| Compound | Symmetry | Method | Result |
|---|---|---|---|
| C7H12N2O3 | P-1 | r²SCAN+SOC | valence-band spin-splitting energy 0.00 meV; spin-splitting parameter α of the valence band 0.00 eV Å; conduction-band spin splitting 0.00 meV; spin-splitting parameter α of the conduction band 0.00 eV Å |
| GaAgGeO4 | I-4, no. 82 | r²SCAN+SOC | valence-band spin-splitting energy 62 meV; conduction-band spin splitting 0.00 meV |
| K2NaCoN6O12 | Fm-3, no. 202 | r²SCAN+SOC | valence-band spin-splitting energy 0.00 meV; spin-splitting parameter α of the valence band 0.00 eV Å; conduction-band spin splitting 0.00 meV; spin-splitting parameter α of the conduction band 0.00 eV Å |
| La4Ge3S12 | R3c, no. 161 | r²SCAN+SOC | valence-band spin-splitting energy 0.00 meV; conduction-band spin splitting 2 meV |
| Na2B12H12 | P21/c | r²SCAN+SOC | valence-band spin-splitting energy 0.00 meV; spin-splitting parameter α of the valence band 0.00 eV Å; conduction-band spin splitting 0.00 meV; spin-splitting parameter α of the conduction band 0.00 eV Å |
| C4H16B2N2 | P-1, no. 2 | r²SCAN+SOC | valence-band spin-splitting energy 0.00 meV; spin-splitting parameter α of the valence band 0.00 eV Å; conduction-band spin splitting 0.00 meV; spin-splitting parameter α of the conduction band 0.00 eV Å |
| ScYTe3 | P21/m, no. 11 | r²SCAN+SOC | valence-band spin-splitting energy 0.00 meV; spin-splitting parameter α of the valence band 0.00 eV Å; conduction-band spin splitting 0.00 meV; spin-splitting parameter α of the conduction band 0.00 eV Å |
| TaCoS4 | Pmn21, no. 31 | r²SCAN+SOC | valence-band spin-splitting energy 16 meV; conduction-band spin splitting 0.00 meV; spin-splitting parameter α of the conduction band 0.16 eV Å |
| CoLi5Cl8 | Cmmm, no. 65 | r²SCAN+SOC | valence-band spin-splitting energy 0.00 meV; spin-splitting parameter α of the valence band 0.00 eV Å; conduction-band spin splitting 0.00 meV; spin-splitting parameter α of the conduction band 0.00 eV Å |
| PdPtS4 | C2/m | r²SCAN+SOC | valence-band spin-splitting energy 0.00 meV; spin-splitting parameter α of the valence band 0.00 eV Å; conduction-band spin splitting 0.00 meV; spin-splitting parameter α of the conduction band 0.00 eV Å |
| C15H16AgN3O3S | P-1, no. 2 | r²SCAN+SOC | valence-band spin-splitting energy 0.00 meV; spin-splitting parameter α of the valence band 0.00 eV Å; conduction-band spin splitting 0.00 meV; spin-splitting parameter α of the conduction band 0.00 eV Å |
| tribarium tungstate | P-1, no. 2 | r²SCAN+SOC | valence-band spin-splitting energy 0.00 meV; spin-splitting parameter α of the valence band 0.00 eV Å; conduction-band spin splitting 0.00 meV; spin-splitting parameter α of the conduction band 0.00 eV Å |
| Ba4BiInO8 | Cmmm | r²SCAN+SOC | valence-band spin-splitting energy 0.00 meV; spin-splitting parameter α of the valence band 0.00 eV Å; conduction-band spin splitting 0.00 meV; spin-splitting parameter α of the conduction band 0.00 eV Å |
| C3H3Br2Cu2N3 | P63mc | r²SCAN+SOC | valence-band spin-splitting energy 0.00 meV; conduction-band spin splitting 0.00 meV |
| horváthite-(Y) (NaYCO3F2) | - | r²SCAN+SOC | valence-band spin-splitting energy 0.00 meV; spin-splitting parameter α of the valence band 0.00 eV Å; conduction-band spin splitting 0.00 meV; spin-splitting parameter α of the conduction band 0.00 eV Å |
| SnCs2BrCl3 | I4mm, no. 107 | r²SCAN+SOC | valence-band spin-splitting energy 0.00 meV; conduction-band spin splitting 0.00 meV |
| C18H17NO4 | P21, no. 4 | r²SCAN+SOC | valence-band spin-splitting energy 0.00 meV; conduction-band spin splitting 0.00 meV |
| C10H8Cl2I2N2Pt | C2/c, no. 15 | r²SCAN+SOC | valence-band spin-splitting energy 0.00 meV; spin-splitting parameter α of the valence band 0.00 eV Å; conduction-band spin splitting 0.00 meV; spin-splitting parameter α of the conduction band 0.00 eV Å |
| Sr2B5O9(OH)·H2O | P1, no. 1 | r²SCAN+SOC | valence-band spin-splitting energy 0.00 meV; conduction-band spin splitting 0.00 meV |
| AuRaO2 | C2/m, no. 12 | r²SCAN+SOC | valence-band spin-splitting energy 0.00 meV; spin-splitting parameter α of the valence band 0.00 eV Å; conduction-band spin splitting 0.00 meV; spin-splitting parameter α of the conduction band 0.00 eV Å |
| Zn2PbBaF8 | I-4, no. 82 | r²SCAN+SOC | valence-band spin-splitting energy 11 meV; conduction-band spin splitting 0.00 meV; spin-splitting parameter α of the conduction band 0.07 eV Å |
| α-scandium oxide hydroxide | Pnma, no. 62 | r²SCAN+SOC | valence-band spin-splitting energy 0.00 meV; spin-splitting parameter α of the valence band 0.00 eV Å; conduction-band spin splitting 0.00 meV; spin-splitting parameter α of the conduction band 0.00 eV Å |
| lithium metatantalate | P213, no. 198 | r²SCAN+SOC | valence-band spin-splitting energy 11 meV; conduction-band spin splitting 28 meV |
| IrBi2S4Br | C2/m, no. 12 | r²SCAN+SOC | valence-band spin-splitting energy 0.00 meV; spin-splitting parameter α of the valence band 0.00 eV Å; conduction-band spin splitting 0.00 meV; spin-splitting parameter α of the conduction band 0.00 eV Å |
| VNa2RbS4 | I-42m, no. 121 | r²SCAN+SOC | valence-band spin-splitting energy 0.00 meV; spin-splitting parameter α of the valence band 0.08 eV Å; conduction-band spin splitting 0.00 meV |
| NbSr3N3 | P63/m, no. 176 | r²SCAN+SOC | valence-band spin-splitting energy 0.00 meV; spin-splitting parameter α of the valence band 0.00 eV Å; conduction-band spin splitting 0.00 meV; spin-splitting parameter α of the conduction band 0.00 eV Å |
| TlNaFr2F6 | Fm-3m, no. 225 | r²SCAN+SOC | valence-band spin-splitting energy 0.00 meV; spin-splitting parameter α of the valence band 0.00 eV Å; conduction-band spin splitting 0.00 meV; spin-splitting parameter α of the conduction band 0.00 eV Å |
| disilver dichromate | C2/m, no. 12 | r²SCAN+SOC | valence-band spin-splitting energy 0.00 meV; spin-splitting parameter α of the valence band 0.00 eV Å; conduction-band spin splitting 0.00 meV; spin-splitting parameter α of the conduction band 0.00 eV Å |
| Bi2GeO5 | Cmc21, no. 36 | r²SCAN+SOC | valence-band spin-splitting energy 1 meV; spin-splitting parameter α of the valence band 0.09 eV Å; conduction-band spin splitting 4 meV; spin-splitting parameter α of the conduction band 0.16 eV Å |
| Cs2GeTe3O12 | R-3m, no. 166 | r²SCAN+SOC | valence-band spin-splitting energy 0.00 meV; spin-splitting parameter α of the valence band 0.00 eV Å; conduction-band spin splitting 0.00 meV; spin-splitting parameter α of the conduction band 0.00 eV Å |
| NbCu2AgSe4 | P-42m, no. 111 | r²SCAN+SOC | valence-band spin-splitting energy 0.00 meV; conduction-band spin splitting 0.00 meV; spin-splitting parameter α of the conduction band 0.08 eV Å |
| ThLa2Se5 | Pnma, no. 62 | r²SCAN+SOC | valence-band spin-splitting energy 0.00 meV; spin-splitting parameter α of the valence band 0.00 eV Å; conduction-band spin splitting 0.00 meV; spin-splitting parameter α of the conduction band 0.00 eV Å |